Compound  Space group  Theory  Result
Sc2CoGa  Fm-3m  DFT (r2SCAN)  plasma frequency 1.86 eV; root-mean-square Fermi velocity 2.54 ×10⁵ m/s; product of electrical resistivity ρ and carrier mean free path λ 38.8 ×10⁻¹⁶ Ω m²
Sc3MnB7  Cmcm  DFT (r2SCAN)  plasma frequency 2.08 eV; root-mean-square Fermi velocity 2.30 ×10⁵ m/s; product of electrical resistivity ρ and carrier mean free path λ 29.6 ×10⁻¹⁶ Ω m²; ħω_p,min 1.54 eV; ωp,max 2.46 eV; ρ × λ (best axis) 23.5 ×10⁻¹⁶ Ω m²
Sc3Ni4Si4  Immm  DFT (r2SCAN)  plasma frequency 3.94 eV; root-mean-square Fermi velocity 4.18 ×10⁵ m/s; product of electrical resistivity ρ and carrier mean free path λ 14.0 ×10⁻¹⁶ Ω m²; ħω_p,min 2.72 eV; ωp,max 5.27 eV; ρ × λ (best axis) 7.85 ×10⁻¹⁶ Ω m²
Au3Ga  Cmcm  DFT (r2SCAN)  plasma frequency 6.47 eV; root-mean-square Fermi velocity 10.8 ×10⁵ m/s; product of electrical resistivity ρ and carrier mean free path λ 13.6 ×10⁻¹⁶ Ω m²; ħω_p,min 6.05 eV; ωp,max 6.80 eV; ρ × λ (best axis) 11.7 ×10⁻¹⁶ Ω m²
La3Si2  Immm  DFT (r2SCAN)  plasma frequency 2.63 eV; root-mean-square Fermi velocity 3.26 ×10⁵ m/s; product of electrical resistivity ρ and carrier mean free path λ 25.7 ×10⁻¹⁶ Ω m²; ħω_p,min 2.04 eV; ωp,max 3.03 eV; ρ × λ (best axis) 19.7 ×10⁻¹⁶ Ω m²
Sc4CuZn  P4/mmm  DFT (r2SCAN)  plasma frequency 3.09 eV; root-mean-square Fermi velocity 3.01 ×10⁵ m/s; product of electrical resistivity ρ and carrier mean free path λ 17.0 ×10⁻¹⁶ Ω m²; ħω_p,min 2.47 eV; ωp,max 3.36 eV; ρ × λ (best axis) 14.9 ×10⁻¹⁶ Ω m²
Sc3Ag2Zn9  Immm  DFT (r2SCAN)  plasma frequency 4.01 eV; root-mean-square Fermi velocity 4.64 ×10⁵ m/s; product of electrical resistivity ρ and carrier mean free path λ 15.6 ×10⁻¹⁶ Ω m²; ħω_p,min 3.24 eV; ωp,max 4.80 eV; ρ × λ (best axis) 11.8 ×10⁻¹⁶ Ω m²
SrCu3Pd4O12  Im-3  r2SCAN+U  plasma frequency 0.64 eV; root-mean-square Fermi velocity 1.20 ×10⁵ m/s; product of electrical resistivity ρ and carrier mean free path λ 183 ×10⁻¹⁶ Ω m²; spin polarization of the current 83 %
Sr3Ag2Al7  R-3m  DFT (r2SCAN)  plasma frequency 4.45 eV; root-mean-square Fermi velocity 6.56 ×10⁵ m/s; product of electrical resistivity ρ and carrier mean free path λ 17.2 ×10⁻¹⁶ Ω m²; ħω_p,min 3.56 eV; ωp,max 4.84 eV; ρ × λ (best axis) 15.1 ×10⁻¹⁶ Ω m²
Sr3Mg4Pd4  Immm  DFT (r2SCAN)  plasma frequency 3.89 eV; root-mean-square Fermi velocity 5.93 ×10⁵ m/s; product of electrical resistivity ρ and carrier mean free path λ 20.2 ×10⁻¹⁶ Ω m²; ħω_p,min 3.11 eV; ωp,max 4.55 eV; ρ × λ (best axis) 14.9 ×10⁻¹⁶ Ω m²
LuSn2  Cmcm  DFT (r2SCAN)  plasma frequency 5.44 eV; root-mean-square Fermi velocity 8.65 ×10⁵ m/s; product of electrical resistivity ρ and carrier mean free path λ 15.2 ×10⁻¹⁶ Ω m²; ħω_p,min 4.70 eV; ωp,max 6.28 eV; ρ × λ (best axis) 11.8 ×10⁻¹⁶ Ω m²
NiMnAsO6  P-31c  r2SCAN+U  plasma frequency 1.62 eV; root-mean-square Fermi velocity 1.60 ×10⁵ m/s; product of electrical resistivity ρ and carrier mean free path λ 32.2 ×10⁻¹⁶ Ω m²; ħω_p,min 1.33 eV; ωp,max 2.09 eV; ρ × λ (best axis) 20.6 ×10⁻¹⁶ Ω m²
La2YRhAl3Si2  Amm2  DFT (r2SCAN)  plasma frequency 2.68 eV; root-mean-square Fermi velocity 4.20 ×10⁵ m/s; product of electrical resistivity ρ and carrier mean free path λ 29.3 ×10⁻¹⁶ Ω m²; ħω_p,min 2.30 eV; ωp,max 2.90 eV; ρ × λ (best axis) 23.9 ×10⁻¹⁶ Ω m²
MgV3Ru4  P4/mmm  DFT (r2SCAN)  plasma frequency 3.47 eV; root-mean-square Fermi velocity 3.15 ×10⁵ m/s; product of electrical resistivity ρ and carrier mean free path λ 16.0 ×10⁻¹⁶ Ω m²; ħω_p,min 1.38 eV; ωp,max 4.14 eV; ρ × λ (best axis) 11.2 ×10⁻¹⁶ Ω m²
YbMnGe  P-62m  DFT (r2SCAN)  plasma frequency 0.93 eV; root-mean-square Fermi velocity 0.81 ×10⁵ m/s; product of electrical resistivity ρ and carrier mean free path λ 53.8 ×10⁻¹⁶ Ω m²; ħω_p,min 0.49 eV; ωp,max 1.45 eV; ρ × λ (best axis) 22.3 ×10⁻¹⁶ Ω m²
Mn4Al13Si4  F-43m  DFT (r2SCAN)  plasma frequency 1.76 eV; root-mean-square Fermi velocity 2.78 ×10⁵ m/s; product of electrical resistivity ρ and carrier mean free path λ 51.3 ×10⁻¹⁶ Ω m²; spin polarization of the current -11 %